DFT results

Calculations on Mo7Ge (Pm-3, #200) with rVV10 yield a unit cell volume of 128.9 Å³ and a number of formula units Z of 1.

With MACE-MPA-0 (machine-learned potential), we obtain for TiNb3Al8 (Cm, #8) a volume of the conventional unit cell of 384.7 Å³ and a number of formula units Z of 2.